Within BEEF-vdW, Cd$_2$S$_3$Sn (P$\bar{3}$m1) is found to have a unit-cell volume of 136.4 Å³ and a number of formula units Z of 1.